Computed values

compound	space group	theory	volume of the unit cell (56 atoms) [Å³]
Na$_{3}$LiBe$_{2}$F$_{8}$	#15	r2SCAN	590.8